Simulation summary

## Sc2Mg5Pt5Sn3 (No. 5)
GGA-PBE results
unit cell volume: 648.0 Å³
number of formula units Z: 2

## Ga4BN4As (No. 160)
r²SCAN+rVV10 results
unit-cell volume (hexagonal axes): 376.4 Å³
number of formula units Z: 3

## In6AlSb7 (No. 119)
LDA results
cell volume V: 922.8 Å³
number of atoms in the cell: 28
volume per atom: 32.96 Å³

## Sr2AuIn8 (No. 123)
r²SCAN results
unit-cell volume: 294.2 Å³
number of atoms in the cell: 11

## SrAu4CuGa2 (No. 166)
PET-OMat-S (machine-learned potential) results
unit cell volume (hexagonal axes, 24 atoms): 483.5 Å³

## In6P5As (C2)
r²SCAN+D3(BJ)-ATM results
conventional cell volume (24 atoms): 621.7 Å³
volume per atom: 25.90 Å³

## MgLiCuSnS4 (No. 82)
r²SCAN results
unit cell volume (Z = 2): 340.6 Å³

## Sr2ZrTiO6 (Fm-3m)
r²SCAN+rVV10 results
unit-cell volume (40 atoms): 519.1 Å³

## Y4Sn3Si5 (No. 5)
r²SCAN results
volume of the conventional unit cell (24 atoms): 552.5 Å³
volume per atom: 23.02 Å³

## La2MgBi (No. 123)
r²SCAN+rVV10 results
unit cell volume (4 atoms): 125.9 Å³
volume per atom: 31.47 Å³

## YPtAs (No. 194)
rev-vdW-DF2 results
unit cell volume: 240.7 Å³
number of atoms in the cell: 12
volume per atom: 20.06 Å³

## Na2PtH4 (No. 139)
PET-OMAD-S (machine-learned potential) results
cell volume (Z = 2): 179.0 Å³

## WZ indium monophosphide
HSE results
volume of the unit cell (4 atoms): 102.6 Å³

## TaNbMo2 (P4/mmm)
PET-MAD-S 1.6 (machine-learned potential) results
cell volume: 67.24 Å³
number of formula units Z: 1
volume per atom: 16.81 Å³

## Cs2Na3LiSbAs (No. 6)
r²SCAN results
unit cell volume: 278.9 Å³
number of formula units Z: 1
volume per atom: 34.86 Å³

## TmNi2P2 (No. 139)
r²SCAN results
conventional cell volume: 135.5 Å³
number of formula units Z: 2